Simulation summary

AlSe (space group P63/mmc), temperature: 600, carriers: electrons, doping: 19 by AMSET, without screening, in r2SCAN with spin-orbit coupling -> μ_e (AMSET, 600 K) 40 cm²/(V s), thermoelectric power from AMSET for 10¹⁹ electrons/cm³ at 600 K -418 uV/K, peak n-type thermoelectric power factor S²σ at 600 K from AMSET 21.9 μW/(cm K²)